Computed values

Compound & Space group & Functional & Remark & Result \\
\hline
Nb-Ag compound NbAg & Cmmm & r2SCAN+rVV10 & - & conventional cell volume (Z = 2) 69.04 Å³; volume per atom 17.26 Å³ \\
wurtzite aluminium antimonide & P6$_{3}$mc & DFT (PBEsol) & - & unit cell volume 116.5 Å³; number of atoms in the cell 4; volume per atom 29.12 Å³ \\
Fe-Ir compound FeIr & Pm-3m & r2SCAN meta-GGA & - & volume of the conventional unit cell 26.74 Å³; number of atoms in the cell 2; volume per atom 13.37 Å³ \\
CaMnTe2O8 & C2/m & DFT (PBEsol) & - & volume of the unit cell (24 atoms) 336.4 Å³ \\
Sc-Co-Ni compound Sc$_{3}$CoNi$_{2}$ & P4/mmm & HISS & doubtful & volume of the conventional unit cell (6 atoms) 99.54 Å³ \\
Nowotny–Juza LiCdN & - & PET-OMat-S (machine-learned potential) & - & unit-cell volume 156.7 Å³; number of atoms in the cell 12; volume per atom 13.06 Å³ \\
Cu-Al compound Cu$_{3}$Al & P4/mmm & EAM (force field) & - & cell volume V 53.04 Å³; number of atoms in the cell 4 \\
KYZr$_{2}$O$_{6}$ (potassium yttrium zirconium oxide) & P4/mmm & DFT (PBE) & - & unit-cell volume 140.1 Å³; number of atoms in the cell 10 \\
BiCu16In8Al7Se16S16 & P1 & r2SCANh & - & volume of the unit cell 1387 Å³; number of atoms in the cell 64; volume per atom 21.67 Å³ \\
HfTi$_{2}$MoC$_{2}$N$_{2}$ & P1 & DFT (PBEsol) & - & unit cell volume 164.8 Å³; number of atoms in the cell 16 \\
BaLaNiO$_{4}$ (barium lanthanum nickel oxide) & I4mm & r2SCAN meta-GGA & - & unit-cell volume 192.0 Å³; number of formula units Z 2; volume per atom 13.71 Å³ \\
VCu & P4/mmm & DFT (PBEsol) & - & cell volume 24.09 Å³; number of formula units Z 1 \\
Ca-Bi compound CaBi$_{2}$ & Cmcm & PET-MAD-S 1.6 (machine-learned potential) & - & unit cell volume (Z = 4) 375.9 Å³; volume per atom 31.33 Å³ \\
Ca-Pt-Rh compound Ca$_{2}$Pt$_{3}$Rh & R-3m & r2SCAN+SOC & - & volume of the conventional unit cell (hexagonal axes, 18 atoms) 329.2 Å³ \\
Ba$_{5}$(BO$_{3}$)$_{3}$F & Pnma & vdW-DF3-opt2 & - & cell volume (72 atoms) 1148 Å³; volume per atom 15.94 Å³ \\
Pb$_{2}$SeTe & P4mm & DFT-LDA & - & volume of the unit cell 120.4 Å³; number of formula units Z 1; volume per atom 30.10 Å³ \\
BaZnO$_{2}$ (barium zinc oxide) & P3$_{1}$21 & rigid-ion Morse (force field) & - & cell volume V 204.9 Å³; number of formula units Z 3 \\
Ba$_{2}$Ge$_{5}$S$_{12}$ & P1 & r2SCAN+rVV10 & - & unit cell volume (19 atoms) 462.8 Å³ \\
Y$_{2}$PdSi (yttrium palladium silicide) & Amm2 & HSE06 hybrid DFT & - & cell volume V 180.3 Å³; number of formula units Z 2 \\
Sr$_{2}$CoGeO$_{6}$ & P4/mmm & r2SCAN meta-GGA & - & unit cell volume (Z = 1) 110.0 Å³ \\
V2W2O11 & Cmm2 & r2SCAN+U & - & unit-cell volume 394.2 Å³; number of formula units Z 2 \\
RbAlTe$_{2}$ (rubidium aluminum telluride) & C2/c & DFT (PBE) & - & volume of the unit cell (Z = 4) 652.6 Å³ \\
Ba$_{2}$CaO$_{2}$F$_{2}$ & I4/mmm & r2SCAN meta-GGA & - & cell volume 263.5 Å³; number of atoms in the cell 14 \\
Cd$_{3}$GaN (cadmium gallium nitride) & Pm-3m & RPBE & - & cell volume V (Z = 1) 104.5 Å³ \\
Ba2SrSO6 & Fm-3m & PET-MAD-S 1.6 (machine-learned potential) & - & unit-cell volume 544.7 Å³; number of atoms in the cell 40 \\
Li2Ni3F8 & R-3m & r2SCAN+U & - & unit cell volume (hexagonal axes) 434.1 Å³; number of atoms in the cell 39 \\
Zn$_{2}$Sn$_{2}$BiP$_{2}$As & C2 & PET-MAD-S 1.6 (machine-learned potential) & - & volume of the unit cell (16 atoms) 413.9 Å³; volume per atom 25.87 Å³ \\
BaMg$_{2}$PAs & P4mm & PET-OMat-S+D3(BJ) (machine-learned potential) & - & unit-cell volume 141.8 Å³; number of formula units Z 1 \\
AlGa3N4 & P-43m & PBE+D3 & - & volume of the conventional unit cell 92.90 Å³; number of formula units Z 1 \\
YC$_{2}$ (yttrium dicarbide) & C2/m & r2SCAN meta-GGA & - & volume of the conventional unit cell (12 atoms) 158.4 Å³ \\
PoO(SeO3) & Pmc21 & r2SCAN+rVV10 & - & cell volume V (Z = 2) 169.1 Å³ \\
SnSi$_{5}$ (tin silicide) & P3m1 & MACE-MPA-0 (machine-learned potential) & - & unit cell volume (6 atoms) 137.0 Å³; volume per atom 22.83 Å³ \\